- AlCd2PN4 (Pmn2_1): r2SCAN meta-GGA unit cell volume (Z = 2) 192.9 Å³